First-principles data

At the r²SCAN level, YCo2O4 [I41/a] shows a unit cell volume of 297.9 Å³ and a number of atoms in the cell of 28.
At the r²SCAN level, La2Au3 [R-3m] shows a volume of the conventional unit cell (hexagonal axes) of 402.0 Å³ and a number of formula units Z of 3.
According to GGA-PBEsol, L12 TaRh3 [Pm-3m] has a unit-cell volume of 56.90 Å³ and a number of formula units Z of 1.
At the PET-MAD-S 1.6 (machine-learned potential) level, Y2PdCuAl4 [Amm2] shows a cell volume V of 296.8 Å³, a number of formula units Z of 2 and a volume per atom of 18.55 Å³.
At the LDA level, MgZnSSe [P63mc] shows a unit cell volume of 173.9 Å³, a number of formula units Z of 2 and a volume per atom of 21.73 Å³.
At the LDA level, Hg3GeSe4 [C2] shows a unit cell volume (16 atoms) of 384.0 Å³.
At the r²SCAN level, Cs2Pt(IO3)6 [R-3] shows a volume of the conventional unit cell (hexagonal axes) of 1385 Å³, a number of formula units Z of 3 and a volume per atom of 17.10 Å³.
According to rev-vdW-DF2, ZrSi3C2Ge2 [R3m] has a conventional cell volume (hexagonal axes, Z = 3) of 364.3 Å³.